Simulation summary

Within DFT-r2SCAN, the ScV2Ga4 (100) surface in I4/mmm (terminated by 2 Ga, with ScV2 beneath) is found to have a local moment on the vanadium atoms nearest the surface of 1.79 μB.
Within HSE06+SOC, electrons in LaYCrN4 in P21/m is found to have a Seebeck coefficient S at T = 900 K and doping concentration 1e+18 cm⁻³ of -716 μV/K, a Seebeck coefficient S at T = 900 K and doping concentration 1e+19 cm⁻³ of -517 μV/K, a Seebeck coefficient S at T = 900 K and doping concentration 1e+20 cm⁻³ of -319 μV/K and a Seebeck coefficient S at T = 900 K and doping concentration 1e+21 cm⁻³ of -126 μV/K.
Ba4As2O(001) covered by Nb5Si3(100) was studied in r2SCAN+rVV10, where its shortest interatomic distance across the interface equals 2.67 Å and its interface dipole equals 1.68 eV.
Within DFT-r2SCAN, CuZnSe2 in Cm is found to have a ratio of absorption cross-section to particle volume for a small sphere suspended in water at wavelengths of 400 to 700 nm of 12 μm²/μm³ and a ratio of absorption cross-section to particle volume for a small sphere suspended in water at wavelengths of 700 to 1350 nm of 30 μm²/μm³.
Within DFT-r2SCAN, ZrIr4Sn6 in I-42m is found to have a ΔEf of -0.3 eV per atom.
Within r2SCAN+U, Sr3LaMn4O12 in Pmm2 is found to have a plasma frequency ωp of 3.01 eV, a root mean square (RMS) electron velocity on the Fermi surface of 6.36 ×10⁵ m/s, a bulk resistivity × electron mean free path of 35.7 ×10⁻¹⁶ Ω m², a minimum plasma energy ħω_p of 0.67 eV, a maximum plasma frequency of 3.67 eV and a ρ × λ (best axis) of 24.2 ×10⁻¹⁶ Ω m².
TlPaOBr4 in C2/m was studied in r2SCAN+rVV10, where its theoretical band gap of the monolayer equals 2.30 eV, its theoretical monolayer direct band gap equals 2.40 eV and its theoretical monolayer band gap with spin-orbit coupling equals 2.11 eV.
Within DFT-HSE06, Ba on the Cs site (Ba_Cs) in CsKCl2F2 in I4mm (1-in-5 replacement) is found to have an energy of substitution of -3.9 eV.